{"compound": "RuZnO4", "space_group": "P2/c, monoclinic", "system": "at 300 kelvin", "method": "r²SCAN", "phonon thermal conductivity along the a axis [W m-1 K-1]": 4.3, "lattice thermal conductivity along the b axis [W m-1 K-1]": 3.5, "κph ∥ c [W m-1 K-1]": 7.5}